First-principles data

Al2MnO4 spinel (space group No. 227)
functional: PBE+D3
remark: D3 may have made this false
unit-cell volume: 553.8 Å³
number of formula units Z: 8

AlAsGaInSb2 (space group No. 9)
functional: r²SCAN+D3(BJ)-ATM
unit-cell volume (24 atoms): 678.5 Å³

CHf3Ni (space group No. 63)
functional: r²SCAN
unit-cell volume: 320.4 Å³
number of formula units Z: 4

BiNaS2 (space group No. 43)
functional: PET-MAD-S 1.6+D3(BJ) (machine-learned potential)
unit-cell volume: 740.0 Å³
number of atoms in the cell: 32

CaAu2Sn2 (space group I4/mmm)
functional: PBEsol+D3(BJ)
unit-cell volume: 231.1 Å³
number of formula units Z: 2

CuO (space group No. 57)
functional: r²SCAN+U
unit-cell volume (16 atoms): 161.9 Å³

La3LuO6 (space group No. 6)
functional: PET-OMat-S (machine-learned potential)
unit-cell volume: 160.5 Å³
number of formula units Z: 1

KCdCO3H (space group No. 187)
functional: LDA
unit-cell volume (7 atoms): 88.72 Å³

CoNi3Pd4 (space group No. 166)
functional: EAM (force field)
unit-cell volume (hexagonal axes): 316.9 Å³
number of atoms in the cell: 24
volume per atom: 13.20 Å³

Ba2Mg4GaSn3 (space group P-4m2)
functional: PBEsol
unit-cell volume (10 atoms): 276.1 Å³
volume per atom: 27.61 Å³

AgAs3Ti2 (space group No. 115)
functional: rSCAN
unit-cell volume (Z = 1): 103.6 Å³

F3Mg3N (space group No. 221)
functional: HSE06
unit-cell volume: 74.69 Å³
number of atoms in the cell: 7
volume per atom: 10.67 Å³

HfNbSi2W2 (space group No. 38)
functional: r²SCAN
unit-cell volume (Z = 2): 192.6 Å³

TiMoGeC3 (space group P3m1)
functional: HSE06
unit-cell volume (12 atoms): 149.7 Å³
volume per atom: 12.48 Å³

Mg2NiP2 (space group C2/m)
functional: r²SCAN+rVV10
unit-cell volume: 985.2 Å³
number of atoms in the cell: 60

CdSe4Zn (space group No. 14)
functional: PBEsol
unit-cell volume (12 atoms): 265.3 Å³